Simulation summary

compound; space group; functional; result
NiZn3; I4/mmm; DFT-r2SCAN; "unit-cell volume (8 atoms) 100.9 Å³; volume per atom 12.61 Å³"
FeLi2O3; Immm; r2SCAN+U; volume of the conventional unit cell (12 atoms) 100.1 Å³
Al3BN2P2; P3m1; DFT-r2SCAN; cell volume V (Z = 1) 105.0 Å³
Be2NiRu; Fm-3m; DFT-r2SCAN; "volume of the conventional unit cell 154.7 Å³; number of atoms in the cell 16"
CsCl-type MnRh; -; MACE-MPA-0 (machine-learned potential); "unit cell volume 28.30 Å³; number of formula units Z 1"
BaCdO2; P3_121; MACE-MPA-0+D3(BJ) (machine-learned potential); unit cell volume (12 atoms) 241.0 Å³
Cl2EuO2Sn; P4mm; MACE-MPA-0 (machine-learned potential); unit-cell volume (6 atoms) 108.7 Å³
S4Tl5Y; P2/m; r2SCAN+rVV10; "cell volume V 280.0 Å³; number of formula units Z 1; volume per atom 28.00 Å³"
CrGe3Ti4; I4/mcm; DFT-r2SCAN; "cell volume 480.4 Å³; number of formula units Z 4"
MgPt2Ta; P4/mmm; DFT-PBEsol; volume of the conventional unit cell (Z = 1) 62.63 Å³
thorium diphosphate; P1; DFT-r2SCAN; unit cell volume (80 atoms) 1379 Å³
ClN3SeZr3; R-3m; r2SCAN+rVV10; conventional cell volume (hexagonal axes, 48 atoms) 768.0 Å³